Computed values

compound & symmetry & theory & remark & result \\
\hline
cubic perovskite RuSrO3 & - & MS2 & not the ground state & cell volume 61.49 Å³; number of atoms in the cell 5 \\
PdCs2Cl2F4 & I4/mmm & r²SCAN & - & unit cell volume (Z = 2) 408.4 Å³ \\
PdSi15C16 & I-42m & r²SCAN & - & volume of the unit cell (64 atoms) 673.9 Å³ \\
ScTaGe & I4/mmm & r²SCAN & - & volume of the unit cell (Z = 4) 226.9 Å³ \\
TiTa4Fe6Sb5 & I-4 & r²SCAN & - & unit-cell volume (Z = 2) 527.0 Å³ \\
MoTa2 & C2/m & EAM (force field) & - & unit cell volume (6 atoms) 102.8 Å³; volume per atom 17.14 Å³ \\
SnAu3Cs2 & Pmma & r²SCAN & - & volume of the conventional unit cell 376.7 Å³; number of formula units Z 2 \\
Sn2TlRbCl6 & R3 & PBEsol & - & unit cell volume (hexagonal axes) 964.3 Å³; number of formula units Z 3; volume per atom 32.14 Å³ \\